Computed values

| compound | space group | theory | remark | formation energy [eV per atom] | observed |
|---|---|---|---|---|---|
| In2Ni2O5 | P-3m1, No. 164 | r2SCAN+U | - | -1.4 | - |
| AgCo2Y3 | P4/mmm, No. 123 | r2SCAN meta-GGA | - | -0.2 | - |
| Al4GaP5 | I-4m2, No. 119 | TPSS | doubtful: it includes the strain energy of another functional's geometry | -0.6 | - |
| Hg3MgSe2Te2 | Cmmm, No. 65 | r2SCAN meta-GGA | - | -0.3 | - |
| HgBr2 | Pa-3 | r2SCAN+rVV10 | - | -0.4 | HgBr2 (Cmc21): formation enthalpy = -169.4 kJ/mol (298 K) |
| SnTi3CGe3 | P3m1 | SevenNet-0 (machine-learned potential) | - | 0.3 | - |
| Sn2CdMgP4 | I-4, No. 82 | HSEsol | - | -0.3 | - |
| Ga2AgLiO4 | P63/mmc, No. 194 | r2SCAN meta-GGA | - | -1.8 | - |